Calculated properties

r2SCAN+rVV10 predicts that Ge and In on each other's sites in InGeS3 [P-31m] (charge: 0) has a formation energy of a close antisite pair of 2.15 eV.
hybrid DFT (HSE06) gives cristobalite-type AlPO4 [I-4] (under uniaxial strain of +2.25% in the [100] direction, other dimensions fixed) a calculated band-gap energy of 7.4 eV. As measured, unstrained AlPO4 (phase not stated) has an optical gap of 8.1 eV.